Simulation summary

Task: estimate the hybrid DFT (HSE06) result for the (110) surface of Ge3Se4 [C2/m] (14.3 Å film).
Answer: calculated band-gap energy 0.00 eV

Task: estimate the DFT (r2SCAN) result for Ni5Mn3 [Cmmm, orthorhombic].
Answer: bulk modulus B0 168 GPa

Task: estimate the hybrid DFT (HSE06) result for Rb4AgAuP2 [C2/m].
Answer: calculated smallest valence-to-conduction band separation at the same k-point 1.61 eV, calculated fundamental gap including spin–orbit effects 1.57 eV and calculated SOC-corrected minimum direct gap 1.57 eV

Q: What does r2SCAN+rVV10 give for Bi2ZnTiO6 [Cm]?
A: The main component Vzz of the EFG tensor at Zn is 1.91 ×10²¹ V/m², the η of the EFG at Zn is 0.71, the absolute value of eQV_zz/h at the zinc nucleus is 5.63 MHz, the highest NQR transition frequency for Zn is 1.56 MHz, the main component Vzz of the EFG tensor at Ti is 0.87 ×10²¹ V/m² and the η of the EFG at Ti is 0.84.

Task: estimate the r2SCAN + SOC result for CdSbS2Br [C2/m, monoclinic].
Answer: Seebeck coefficient at zero doping and 900 K with 1/τ(E) ∝ DOS(E) -958 uV/K

Q: What does r2SCAN+rVV10 with HSE06 band edges give for P42/nmc ZrO2(001) on I41/a CaZnF4(001)?
A: The valence band offset (ZrO2 relative to CaZnF4) is 1.72 eV and the conduction band offset (ZrO2 relative to CaZnF4) is -0.42 eV.

Q: What does DFT (r2SCAN) give for AlCo2U2 [P4/mbm, tetragonal]?
A: The elastic constant C11 is 122 GPa, the elastic constant C12 is 93.0 GPa, the elastic constant C13 is 101 GPa, the elastic constant C33 is 166 GPa, the elastic constant C44 is 46.9 GPa and the elastic constant C66 is 57.2 GPa.

Q: What does r2SCAN+rVV10 with HSE06 band edges give for a Mg self-interstitial (Mg_i) in Mg3TeSe2 [Cc, monoclinic] (remark: further charges may be stable)?
A: The (+/2+) level relative to the valence band maximum is 2.70 eV, the (+/2+) level's depth below the conduction band minimum is 0.54 eV, the (0/+) level relative to the valence band maximum is 3.10 eV and the donor ionization energy (0/+) is 0.14 eV.

Task: estimate the r2SCAN+rVV10 result for Ba2CdO2Br2 [C2/m].
Answer: main component Vzz of the EFG tensor at O 8.25 ×10²¹ V/m², η of the EFG at O 0.02, absolute value of eQV_zz/h at the oxygen nucleus 5.11 MHz, highest NQR transition frequency for O 1.53 MHz, main component Vzz of the EFG tensor at Br -3.00 ×10²¹ V/m² and η of the EFG at Br 0.08

Task: estimate the r2SCAN+rVV10 result for Nb3TeI2Br2Cl3 [Cm, monoclinic].
Answer: calculated smallest valence-to-conduction band separation at the same k-point 0.80 eV

Q: What does r2SCAN+rVV10 shifted to the HSE06 gap give for Ca2SrP2 [P-3m1, trigonal]?
A: The calculated onset–gap separation (E_onset − E_gap) is 0.42 eV, the threshold energy for direct absorption of 10 per micrometer is 3.05 eV, the α_dir(589 nm) is 0.00 per μm and the ideal solar cell efficiency η (thickness L = 0.5 μm, direct absorption) is 6.6 %.

Q: What does DFT (r2SCAN) give for Ti2Ir5AlB2 [P4/mbm]?
A: The net magnetization is 0.00 μB/atom.

Task: estimate the r2SCAN+rVV10 result for MnZrP2S [P21/m, monoclinic].
Answer: highest magnetic moment on any atom 2.91 Bohr magnetons, saturation magnetization 0.00 T, spin polarization ratio at the Fermi energy (absolute value) 0.00 % and energy advantage of parallel spin alignment over the best alternative arrangement -31 meV per magnetic atom

Task: estimate the HSE06 + SOC result for electron carriers in Nb3AgO8 [Ibam, orthorhombic].
Answer: Seebeck coefficient at 300 K and a carrier concentration of 1e+18 cm⁻³ -611 uV/K, Seebeck coefficient at 300 K and a carrier concentration of 1e+19 cm⁻³ -413 uV/K, Seebeck coefficient at 300 K and a carrier concentration of 1e+20 cm⁻³ -218 uV/K and Seebeck coefficient at 300 K and a carrier concentration of 1e+21 cm⁻³ -61 uV/K

Task: estimate the DFT (PBEsol) result for MgBa2SO6 [Fm-3m, cubic].
Answer: calculated density 6.046 g/cm^3, mean distance to the closest neighbouring atom 1.969 angstrom, a 7.770 angstrom and average of the 12 shortest interatomic distances from the Ba site 2.757 angstrom

Task: estimate the AM05 result for Ni9CrSc2 [P4/mmm, tetragonal].
Answer: net magnetization 0.07 μB/atom